Simulation summary

Crystal  Space group  Case  Functional  Remark  Result  measured
InPTeZn  R3m, No. 160  -  AM05  doubtful: it includes the strain energy of another functional's geometry  formation enthalpy -0.31 eV/atom  -
Pa6C5H  C2/m, No. 12  -  r²SCAN  -  volume per atom 15.9 Å³/atom  -
AlIn2P3  I-4m2, No. 119  -  HSE06  -  HSE06 conduction-band complexity factor 1; effective mass m* of electrons along the axis of smallest mass from the HSE06 hybrid functional 0.16 mₑ; HSE06 electron effective mass along the heaviest direction 0.26 mₑ; minimum same-k energy spacing from the lowest conduction band to the next near the conduction band minimum in HSE06 0.35 eV; assured Nv*K* for electrons (HSE06) 0.9; assured HSE06 electron DOS effective mass 0.15 mₑ  -
Hf4N2TiZr  Cmmm, No. 65  2 + 2 superlattice  PBEsol  -  volume per atom 16.6 Å³/atom  -
GdAgSe2  I41md  -  r2SCAN+rVV10  -  hull distance 38 meV per atom; E_coh 4.58 eV/atom; density ρ 7.14 g/cm^3  GdAgSe2 (tetragonal, AgYbS2 type, I41md): density = 7.03 g/cm³ (X-ray)
Ag2Na5Tl5  R-3m, No. 166  (01-12) surface plane  r²SCAN  -  E_vac − EF 2.76 eV  -
Ti3Ni2Al  Fd-3m  -  r²SCAN  -  computed E_gap 0.00 eV  -
BaSiO3  C2/c  -  HSE06  -  computed lowest direct bandgap 6.30 eV; computed energy gap including spin-orbit interaction 6.28 eV  -
Al5N3O3  Pmm2, No. 25  -  r²SCAN  -  one-dimensional rms displacement of Al atoms at 0 K 0.043 angstrom; one-dimensional rms displacement of O atoms at 0 K 0.053 angstrom; one-dimensional rms displacement of N atoms at 0 K 0.048 angstrom  -
K2O12P4Pb  I-4, No. 82  -  r²SCAN  without LO-TO splitting  highest phonon wavenumber at q = 0 (without LO–TO splitting) 1244 cm-1  -
Ba2Cu2O10PtSrY2  C2/m, No. 12  -  r2SCAN shifted to the HSE06 gap  -  direct-transition absorption onset at α = 1 × 10⁴ cm⁻¹ 3.68 eV; computed onset–gap separation (E_onset − E_gap) 0.13 eV; direct-transition absorption onset at α = 10 × 10⁴ cm⁻¹ 3.71 eV; α_dir(589 nm) 0.00 per μm; maximum theoretical PV efficiency for a 0.5-micrometer-thick absorber (direct absorption only) 0.4 %  -
AsTe2  C2/m  -  HSE06  -  computed band gap energy Eg of the free-standing monolayer 0.93 eV  -
Ni2ScSi3  I4/mmm, No. 139  -  r²SCAN  without LO-TO splitting  highest phonon wavenumber at q = 0 (without LO–TO splitting) 468 cm-1  -
Zr3Pd2Zn  P4mm  -  r²SCAN  -  average net Bader charge per Zr atom 1.05 e; average net Bader charge per Pd atom -1.28 e; average net Bader charge per Zn atom -0.35 e  -
CaP2Pd5  Immm, No. 71  (001) surface plane, CaPd-terminated, with 2 Pd beneath  r²SCAN  -  E_vac − EF 2.86 eV  -
As3SSc4  Cmmm, No. 65  +2% biaxial strain in the (001) plane, other dimensions held  LDA  -  average DOS within approximately ±0.2 eV of the Fermi level 0.245 states/eV per atom; elastic strain energy 10.85 meV per atom; mean in-plane stress σ∥ (positive = tensile) 4.515 GPa  -